Simulation summary

spinel CdCr2Se4 (space group #227), structure relaxed at the r²SCAN level by LC-ωPBE => calculated band gap Eg 5.5 eV; vs lab value: band gap 1.32 eV (spinel)
trigonal Ti4Si2CN (space group #164) by r2SCAN (remark: metallic, and in good metals electrons carry most of the heat) => Wiedemann–Franz electronic thermal conductivity at 300 K 45 W/m·K, bulk-to-shear modulus ratio 1.43, longitudinal sound velocity vL 8.84 km s⁻¹, transverse sound velocity 5.32 km s⁻¹, average sound velocity 5.88 km s⁻¹, Debye temp. 754 K, minimum phonon thermal conductivity 2.0 W/m·K
K4OsO4 (space group I4/m) by r2SCAN => magnitude of the O quadrupole coupling constant 1.39 MHz, O NQR frequency ν_NQR (highest line) 0.373 MHz
orthorhombic Sc2CoRh3Sn2 (space group #69) by r²SCAN+rVV10 => V/N 16 Å³ per atom
orthorhombic Ba2HgAsBi (space group #36) by MACE-MPA-0 (machine-learned potential) => wavenumber of the lowest-lying optical phonon at the Brillouin zone centre (negative if imaginary) 32.32 cm⁻¹
ZrGeSe3S (space group Cmc21) by r²SCAN with spin–orbit coupling => Eg (r2SCAN+SOC) 0.88 eV
Sr3Pt3Ga8 (space group Immm) by r2SCAN => DOS at the Fermi level 0.23 per eV per atom
melt-quenched amorphous Ge–Si–Se (14 at.% Ge, 23 at.% Si and 63 at.% Se) by r²SCAN+rVV10 (remark: a learned potential made the glass) => mass density ρm 3.584 g/cm³, elastic modulus (E) 13.611 GPa, average atomic coordination 2.713, average bond distance 2.353 angstrom, formation energy per atom (E_form) -0.324 eV per atom
monoclinic SrEu2NpO6 (space group #12) by r2SCAN => elastic constant C11 145 GPa, elastic constant C12 44.0 GPa, elastic constant C13 68.8 GPa, elastic constant C22 161 GPa, elastic constant C23 91.4 GPa, elastic constant C33 201 GPa
monoclinic Pb2CuO2IBr (space group #8) by r²SCAN+rVV10 => convex hull distance ΔE_hull 43 meV/atom, energy of cohesion 3.68 eV per atom, mass per unit volume 7.70 g/cm³, formation energy with SOC -0.894 eV per atom
hexagonal Ni2Mo3O8 (space group #186) by r²SCAN+U => mean linear expansion coefficient α at 1000 K 6.8 ×10⁻⁶ K⁻¹, mean linear expansion coefficient α at 1300 K 6.9 ×10⁻⁶ K⁻¹
monoclinic Ag3MnO4 (space group #15) by r²SCAN+U shifted to the HSE06 gap => calculated absorption onset energy minus bandgap 0.12 eV, absorption threshold for vertical transitions at α = 10 μm⁻¹ 2.12 eV, linear absorption coefficient (direct transitions, 589 nm) 9.9 per μm, η_max of an ideal 0.5 μm thick solar cell (direct transitions only) 26.8 %